Crystal & Space group & Functional & Largest paramagnetic-state d-shell local moment at long times [μB] & Largest instantaneous d-shell moment m_inst [μB] & Quasiparticle mass renormalisation \\
\hline
RhAl & #131 & PBEsol+DMFT & 0.066 & 1.183 & 1.126 \\